Computed values

tetragonal Sr2Pd3AgSn4 (space group P-4m2); r²SCAN; CIELAB lightness L* 84; CIELAB a* -2; CIE 1976 b* coordinate 18; chroma (C*ab) 18
BaZn2In2 (space group I4/mmm); r²SCAN; CIELAB lightness L* 79; CIELAB a* 5; CIE 1976 b* coordinate -2; chroma (C*ab) 5
rhombohedral Sr2Pt6GaB (space group R-3m); r²SCAN; CIELAB lightness L* 80; CIELAB a* 2; CIE 1976 b* coordinate 3; chroma (C*ab) 4
rhombohedral In3Al (space group R-3m); r²SCAN; CIELAB lightness L* 97; CIELAB a* 0.00; CIE 1976 b* coordinate 0.00; chroma (C*ab) 0.00
rhombohedral Ti2Al4C5 (space group R-3m); r²SCAN; CIELAB lightness L* 64; CIELAB a* 8; CIE 1976 b* coordinate 9; chroma (C*ab) 12
iota-phase Ce7O12; r²SCAN+U; CIELAB lightness L* 46; CIELAB a* 0.00; CIE 1976 b* coordinate -4; chroma (C*ab) 4
hexagonal PtZn2In (space group P63/mmc); r²SCAN; CIELAB lightness L* 80; CIELAB a* -1; CIE 1976 b* coordinate -5; chroma (C*ab) 5
hexagonal CaVB4 (space group P6/mmm); r²SCAN; CIELAB lightness L* 72; CIELAB a* 2; CIE 1976 b* coordinate -3; chroma (C*ab) 4
Ca2SnBi6 (space group C2/m); r²SCAN+rVV10; CIELAB lightness L* 84; CIELAB a* 0.00; CIE 1976 b* coordinate 0.00; chroma (C*ab) 0.00
orthorhombic LaNiZn3 (space group Cmcm); r²SCAN; CIELAB lightness L* 81; CIELAB a* 2; CIE 1976 b* coordinate -1; chroma (C*ab) 2
tetragonal Ca5AuGa4 (space group P4/mmm); r²SCAN; CIELAB lightness L* 84; CIELAB a* 1; CIE 1976 b* coordinate 13; chroma (C*ab) 13
orthorhombic La3Cu9In2 (space group Immm); r²SCAN; CIELAB lightness L* 81; CIELAB a* 0.00; CIE 1976 b* coordinate 6; chroma (C*ab) 6
tetragonal Ta4W (space group I4/m); r²SCAN; CIELAB lightness L* 74; CIELAB a* 1; CIE 1976 b* coordinate 0.00; chroma (C*ab) 1
orthorhombic SrCaRhCu (space group Amm2); r²SCAN; CIELAB lightness L* 76; CIELAB a* 1; CIE 1976 b* coordinate 6; chroma (C*ab) 6
MoP4 (space group C2/c); r²SCAN; CIELAB lightness L* 72; CIELAB a* 1; CIE 1976 b* coordinate 2; chroma (C*ab) 3
MgNi5P (space group P4/mmm); r²SCAN; CIELAB lightness L* 82; CIELAB a* 2; CIE 1976 b* coordinate 5; chroma (C*ab) 5
tetragonal BaNi2Bi2 (space group I4/mmm); r²SCAN; CIELAB lightness L* 68; CIELAB a* 4; CIE 1976 b* coordinate 6; chroma (C*ab) 8
hexagonal VRuB (space group P-62m); r²SCAN; CIELAB lightness L* 81; CIELAB a* -2; CIE 1976 b* coordinate -1; chroma (C*ab) 3
orthorhombic Ta2FeNi (space group Amm2); r²SCAN; CIELAB lightness L* 79; CIELAB a* 0.00; CIE 1976 b* coordinate 1; chroma (C*ab) 1
Sc2SeS (space group P63/mmc); r²SCAN; CIELAB lightness L* 78; CIELAB a* -3; CIE 1976 b* coordinate 23; chroma (C*ab) 23
tetragonal La2MgCu4Al3 (space group P-4m2); r²SCAN; CIELAB lightness L* 78; CIELAB a* 2; CIE 1976 b* coordinate 0.00; chroma (C*ab) 2
rhombohedral Pd3Zn3Si (space group R-3m); r²SCAN; CIELAB lightness L* 85; CIELAB a* 2; CIE 1976 b* coordinate 14; chroma (C*ab) 15
rhombohedral YSc2MgRh4 (space group R-3m); r²SCAN; CIELAB lightness L* 75; CIELAB a* 5; CIE 1976 b* coordinate 14; chroma (C*ab) 15
cubic Mg4Rh7Ge6 (space group Im-3m); r²SCAN; CIELAB lightness L* 78; CIELAB a* 0.00; CIE 1976 b* coordinate -1; chroma (C*ab) 1
cubic Y2Rh6Si (space group Fm-3m); r²SCAN; CIELAB lightness L* 82; CIELAB a* -3; CIE 1976 b* coordinate 4; chroma (C*ab) 5
Ba2Pd4CuGe3 (space group P-4m2); r²SCAN; CIELAB lightness L* 77; CIELAB a* -1; CIE 1976 b* coordinate 15; chroma (C*ab) 15
CaAg8In4 (space group I4/mmm); r²SCAN; CIELAB lightness L* 89; CIELAB a* 1; CIE 1976 b* coordinate 6; chroma (C*ab) 6
CuAl (space group Pmmn); r²SCAN; CIELAB lightness L* 86; CIELAB a* 0.00; CIE 1976 b* coordinate -2; chroma (C*ab) 2
tetragonal NdCoGe3 (space group I4mm); r²SCAN; CIELAB lightness L* 81; CIELAB a* -2; CIE 1976 b* coordinate 5; chroma (C*ab) 5
trigonal Sc2MgRh3 (space group P-3m1); r²SCAN; CIELAB lightness L* 77; CIELAB a* 1; CIE 1976 b* coordinate 15; chroma (C*ab) 15
tetragonal Cu2Au3 (space group I4/mmm); r²SCAN; CIELAB lightness L* 83; CIELAB a* 2; CIE 1976 b* coordinate 11; chroma (C*ab) 11
cubic SrIrGe (space group P213); r²SCAN; CIELAB lightness L* 76; CIELAB a* 0.00; CIE 1976 b* coordinate 1; chroma (C*ab) 1